formula, symmetry, method, unit cell volume (4 atoms) [Å³]
TiCrAs2, P-3m1, DFT (r2SCAN), 68.20